RuTiBa2O6 [No. 123] was studied in DFT (PBE), where its magnetic moment per formula unit equals 0.42 μB.